Simulation summary

## intermetallic Co2PtNi2 (I4/mmm, no. 139)
PBEsol+DMFT results
electronic heat capacity coefficient γ: 88.50 mJ/(mol K²)

## intermetallic Sc3CoIn (P63/mmc, no. 194), (10-10) facet, 11.8 Å thick film
PBEsol+DMFT results
electronic heat capacity coefficient γ: 10.945 mJ/(mol K²)

## intermetallic LaRh2Zn3 (P6/mmm, no. 191)
PBEsol+DMFT results
electronic heat capacity coefficient γ: 8.268 mJ/(mol K²)

## B2 CoGa (Pm-3m, no. 221), at a pressure of 6 GPa
PBEsol+DMFT results
electronic heat capacity coefficient γ: 3.518 mJ/(mol K²)

## Mn3B4 (Immm)
PBEsol+DMFT results
electronic heat capacity coefficient γ: 66.864 mJ/(mol K²)

## V3TeSe (Cmcm, no. 63)
PBEsol+DMFT results
electronic heat capacity coefficient γ: 16.835 mJ/(mol K²)

## intermetallic MoMg6 (Fm-3m, no. 225)
PBEsol+DMFT results
electronic heat capacity coefficient γ: 18.109 mJ/(mol K²)

## intermetallic Co3Ni4 (I4/mmm, no. 139), at a pressure of 6 GPa
PBEsol+DMFT results
electronic heat capacity coefficient γ: 125.09 mJ/(mol K²)

## calcium manganese phosphide (CaMn2P2) (P-3m1, no. 164)
PBEsol+DMFT results
electronic heat capacity coefficient γ: 63.90 mJ/(mol K²)

## MoCoCu2 (P4/mmm), on the lattice of MoCoNi2
PBEsol+DMFT results
electronic heat capacity coefficient γ: 21.240 mJ/(mol K²)

## intermetallic Ti3Au (P4/mmm, no. 123)
PBEsol+DMFT results
electronic heat capacity coefficient γ: 13.892 mJ/(mol K²)

## intermetallic FeAl (Imma, no. 74), at a pressure of 2 GPa
PBEsol+DMFT results
electronic heat capacity coefficient γ: 22.68 mJ/(mol K²)